DFT results

Ca2RhIrGe2 (Ibam) by DFT-r2SCAN -> unit-cell volume 484.8 Å³, number of atoms in the cell 24
WMoC (R3m) by DFT-r2SCAN -> unit-cell volume (hexagonal axes) 111.3 Å³, number of formula units Z 3
CaCu5-type YNi5 by DFT-PBEsol -> unit-cell volume 78.06 Å³, number of atoms in the cell 6, volume per atom 13.01 Å³
Ca4BiTe2I (I4/mmm) by DFT (LDA) -> unit-cell volume (Z = 2) 497.6 Å³
Cd3Hg3Se2TeS3 (Cm) by DFT-r2SCAN -> unit-cell volume 680.5 Å³, number of atoms in the cell 24
TiZn5Sb (P4/mmm) by SG4 -> unit-cell volume (Z = 1) 118.6 Å³, volume per atom 16.94 Å³
rock-salt tantalum carbide by DFT-PBE -> unit-cell volume (Z = 4) 88.65 Å³, volume per atom 11.08 Å³
Y4Mg3Au10 (Cmce) by DFT-r2SCAN -> unit-cell volume (68 atoms) 1371 Å³, volume per atom 20.16 Å³
Sc2N (P6_3mc) by OFR2 -> unit-cell volume 95.05 Å³, number of atoms in the cell 6
Al4P3As (Amm2) by GFN1-xTB (tight binding) -> unit-cell volume 342.7 Å³, number of formula units Z 2, volume per atom 21.42 Å³
AgInTe2O8 (C2/m) by DFT-HSE06 -> unit-cell volume (Z = 2) 418.0 Å³
V8Rh (I4/mmm) by DFT-r2SCAN -> unit-cell volume (Z = 2) 237.8 Å³
RbMgAuTe2 (I-4m2) by DFT-r2SCAN -> unit-cell volume 313.4 Å³, number of atoms in the cell 10
Na2GeTeO6 (R-3) by DFT-r2SCAN -> unit-cell volume (hexagonal axes, 30 atoms) 312.9 Å³, volume per atom 10.43 Å³
PtAuSnGe7 (P1) by PET-MAD-S 1.6 (machine-learned potential) -> unit-cell volume 192.4 Å³, number of formula units Z 1
InAl5As5Sb (Cm) by DFT-HSE06 -> unit-cell volume (24 atoms) 593.5 Å³
Sr2FeHfO6 (C2/m) by r2SCAN+U -> unit-cell volume 503.2 Å³, number of atoms in the cell 40
Mg6ZnS7 (R-3m) by DFT-PBEsol -> unit-cell volume (hexagonal axes, Z = 3) 719.6 Å³, volume per atom 17.13 Å³
ScCuAu3Sn (R3m) by DFT-PBEsol -> unit-cell volume (hexagonal axes) 325.4 Å³, number of atoms in the cell 18
D022 TaAl3 (I4/mmm) by PET-OMAD-S (machine-learned potential) -> unit-cell volume (Z = 2) 124.6 Å³, volume per atom 15.58 Å³
Zr2Ag3Ge (Pmm2) by r2SCAN+SOC -> unit-cell volume (Z = 1) 110.8 Å³
Ac2CoGaO6 (Fm-3m) by r2SCAN+U -> unit-cell volume 474.8 Å³, number of atoms in the cell 40, volume per atom 11.87 Å³
NaMgBO3 (P63/mmc) by DFT-r2SCAN -> unit-cell volume (Z = 2) 123.0 Å³, volume per atom 10.25 Å³
Ba8Sr7Bi8PdIn8O48 (P1) by B3LYP -> unit-cell volume (Z = 1) 1210 Å³